We ran DFT (r2SCAN) on Ti2V4C3P3 [C2/c] and found that its N(EF) is 0.32 per eV per atom. When triclinic C10H9N3O2 [P-1] is calculated with r2SCAN+rVV10 shifted to the HSE06 gap, the refractive index at 589 nm for light polarized at 37° to a is 1.54, the principal refractive index at 589 nm (43° from b) is 2.02 and the refractive index n for 589 nm light polarised at 22° to the c axis is 2.31. We ran DFT-LDA on Ni substituting for Si (site 1 of 2) in 4H-SiC [P63mc] (25% Ni) and found that its calculated E_LUMO − E_HOMO is 0.000 eV. We ran DFT (r2SCAN) on CaAg4In4 [I4/m] and found that its Vzz at the In nucleus is -5.22 ×10²¹ V/m², its EFG asymmetry (In) is 0.58, its unsigned quadrupole coupling constant (QCC) of In is 97.4 MHz and its position of the highest-frequency peak in the indium NQR spectrum is 15.8 MHz. We ran DFT (PBEsol) on the (210) surface of Li2Au [Fm-3m] and found that its γ_surf is 0.47 J m⁻². We ran DFT (r2SCAN) on La4Al3O10 [I4/mmm] (remark: has imaginary modes) and found that its most imaginary phonon frequency is -150 cm-1. When rhombohedral Y8P3NSe3 [R-3m] is calculated with DFT (r2SCAN), the average volume per atom is 23.7 Å³/atom. When orthorhombic barium molybdate [Cmcm] is calculated with DFT (PBEsol), the lowest zone-center optical phonon frequency (negative if imaginary) is 23.06 cm-1, the mean clamped-ion dielectric constant is 3.194, the κl,avg (300 K) is 2.457 W/mK, the lattice thermal conductivity (κxx + κyy + κzz)/3 at room temperature with one isotope per element is 2.465 W/mK and the static refractive index n(0) averaged over directions is 1.787. When C6H10O6 [C2] (at 4 GPa) is calculated with r2SCAN+D3(BJ), the calculated band gap is 4.48 eV. We ran DFT (r2SCAN) on tetragonal Fe2NiPdN [P4/mmm] and found that its n(Fe 3d) per atom summed over filled states is 6.5, its occupied Fe 3d band center relative to the Fermi level is -3.46 eV, its n(Ni 3d) per atom summed over filled states is 8.7, its occupied Ni 3d band center relative to the Fermi level is -1.97 eV, its n(Pd 4d) per atom summed over filled states is 9.4 and its occupied Pd 4d band center relative to the Fermi level is -3.37 eV. We ran TASK on Cd2Hg3SSe4 [R3m] and found that its hole effective mass (harmonic mean over directions) is 0.135 m_e. When monoclinic Ca2SnS4 [P21/m] is calculated with r2SCAN+rVV10, the E_form is -1.41 eV atom⁻¹. When orthorhombic Cd2SnMgO4 [Imm2] is calculated with DFT-LDA (remark: doubtful: it relaxed to a cell whose proportions differ from the given one's by over 8%), the E_form is -1.49 eV atom⁻¹. When tetragonal Ga2SiS [P-4m2] is calculated with r2SCAN+rVV10, the magnetic moment is 0.00 Bohr magnetons per atom. We ran DFT (r2SCAN) on Mg2HfFeRh4 [P4/mmm] and found that its magnetic moment at the Hf site is -0.10 μB, its magnetic moment at the Fe site is 3.48 μB and its magnetic moment at the Rh site is 0.34 μB. When NZP-type RbTi2(PO4)3 is calculated with DFT (r2SCAN), the mean on-site force constant Φii of Rb is 48 N/m, the mean on-site force constant Φii of Ti is 375 N/m, the mean on-site force constant Φii of P is 972 N/m and the mean on-site force constant Φii of O is 345 N/m. When orthorhombic Ge2IF3 [C2221] is calculated with r2SCAN+rVV10, the electron effective mass m* is 0.90 m_e. When tetragonal BaMg2Ga [P4/nmm] is calculated with DFT (r2SCAN), the interband ε2 at 3 eV is 8.7 and the interband ε2 at 5 eV is 2.9. We ran r2SCAN + spin-orbit coupling on trigonal SrMg5Sb4 [P-3m1] (remark: The undoped crystal's own electrons and holes change the coefficient by 10 μV/K or more up to 10¹⁸ per cm³ at 600 K and up to 10¹⁹ at 900 K, and the second set's often at heavier doping and lower temperature too. Those values hang on the gap, and on giving electrons and holes the same relaxation time. r2SCAN usually makes a gap too narrow. HSE06 gives these bands a gap of 0.71 eV) and found that its a-axis Seebeck coefficient αa (undoped, T = 600 K) is -448 μV K⁻¹, its a-axis Seebeck coefficient αa (undoped, T = 900 K) is -332 μV K⁻¹, its Sc (undoped, 600 K) is 461 μV K⁻¹ and its Sc (undoped, 900 K) is 311 μV K⁻¹. When Ca2Pt3CuGe4 [P-4m2] is calculated with DFT (r2SCAN), the optical dielectric constant (real part, 633 nm) is -11 and the ε2 at 633 nm is 13. When monoclinic HgGeI4 [C2/m] is calculated with r2SCAN+rVV10, the conduction-band effective mass at 6° from the c axis is 0.36 m_e, the electron effective mass along b is 0.52 m_e and the me* at 6° from the (100) plane normal is 0.73 m_e. We ran r2SCAN+rVV10 on PaHTeS [R3m] and found that its nearest-neighbour Pa–H distance is 2.26 Å, its nearest-neighbour Pa–S distance is 2.73 Å and its nearest-neighbour H–Te distance is 2.99 Å. When orthorhombic Ti2AgAu5 [Cmmm] is calculated with hybrid DFT (HSE06), the density of states within about 0.4 eV of the Fermi energy is 0.552 states/eV per atom and the highest phonon frequency at q = 0 for the cell used in the calculation is 200.0 cm-1. We ran DFT (r2SCAN) on tetragonal ordered Sn0.5Ge0.5O2 [I-4] and found that its second-order elastic constant C33 is 28.87 GPa, its second-order elastic constant C44 is 11.18 GPa, its longitudinal acoustic velocity (polycrystalline average) is 3.083 km/s, its aggregate shear-wave velocity VS is 1.729 km/s and its Debye temperature derived from elastic moduli is 215.2 K.